TiNbMnNi (F-43m)
functional: r²SCAN
volume of the unit cell: 221.0 Å³
number of formula units Z: 4

LaHfTaO6 (P21/c)
functional: r2SCAN+rVV10
cell volume V: 478.1 Å³
number of formula units Z: 4

MgO$_{12}$Pb$_4$Ti$_2$W (I4/mmm)
functional: r²SCAN
volume of the unit cell: 499.2 Å³
number of atoms in the cell: 40

Al$_2$P (C2/m)
functional: BEEF-vdW
unit cell volume: 202.9 Å³
number of formula units Z: 4

ordered Hf$_{1.5}$Zr$_{0.5}$VN$_3$ (P$\bar{6}$m2)
functional: GGA-PBEsol
unit cell volume: 125.8 Å³
number of atoms in the cell: 12

In$_3$Zn (Pm$\bar{3}$m)
functional: TM
unit cell volume: 88.48 Å³
number of formula units Z: 1

antifluorite disodium selenide
functional: MS2
volume of the unit cell (Z = 4): 309.4 Å³
volume per atom: 25.78 Å³

Pt4SiGe3 (Pm)
functional: PET-OMat-S (machine-learned potential)
cell volume: 131.6 Å³
number of formula units Z: 1

SnZnO2 (P3m1)
functional: GGA-PBE
volume of the conventional unit cell: 65.83 Å³
number of formula units Z: 1
volume per atom: 16.46 Å³

MoSi$_8$Ti$_2$V (C222)
functional: r²SCAN
cell volume V: 322.4 Å³
number of formula units Z: 2

Se$_3$SnTi (Pnma)
functional: rev-vdW-DF2
volume of the conventional unit cell (20 atoms): 487.6 Å³

K$_2$SSe (P6$_3$mc)
functional: LDA
unit cell volume: 230.0 Å³
number of formula units Z: 2